First-principles data

orthorhombic AlScN2(100) surface (Pmc21), top layer AlN, then ScN and, on the other side, top layer ScN, then AlN by DFT-r2SCAN → mean E_surf 1.82 J m-2, offset of the empty surface band minimum below the bulk CBM 1.58 eV, average of the principal surface stresses (mean of both faces, tension positive) 0.4 N/m
tetragonal Sn3PdRh4Sr2 (P-4m2) by DFT-r2SCAN → unscreened free-electron (Drude) plasma energy 2.50 eV, minimum unscreened ħω_p over polarizations 1.77 eV, lowest-energy plasmon 12.37 eV, plasmonic figure of merit −ε′/ε″ at 633 nm 0.17, αs (opaque sample) 42 %, visible transmittance T_vis at a film thickness of 10 nm 30 %
tetragonal Pt6Mg2B (P4/mmm), neutral O interstitial defect (O_i), 36-atom host supercell, chemical potentials taken from the elemental phases by DFT-r2SCAN → formation enthalpy -0.3 eV
monoclinic Bi2Ni2Ba (C2/m) by DFT-r2SCAN (remark: metallic, and in good metals electrons carry most of the heat) → ratio of bulk modulus to shear modulus 2.31, longitudinal wave velocity 3.11 km/s, transverse acoustic velocity 1.63 km/s, Debye sound velocity vD 1.82 km/s, Debye temperature θD 186 K, κ_min 0.42 W/m-K